compound, symmetry, theory, density of states at the Fermi energy [per eV per atom]
La8Au2Ga, C2/m, r²SCAN, 0.86
Pt7Ag4, Cm, r²SCAN, 0.86
Mn3Pd3Au2, Cmmm, r²SCAN, 0.20
Sc4Ru5Ga, P4/mmm, r²SCAN, 0.83